Calculated properties

With r2SCAN+U+rVV10, we obtain for F6 Mo1 Zn1 (C2/m, monoclinic) a magnetic moment of 0.00 μB/atom. Calculations on Cs1 Te2 Y1 (R-3m, rhombohedral) with r2SCAN+rVV10 yield a gap slope with pressure of -85.8 meV/GPa, a calculated gap slope with log volume of 2.66 eV, a calculated least direct gap slope with log volume of 1.18 eV and a hydrostatic bulk modulus of 31.0 GPa.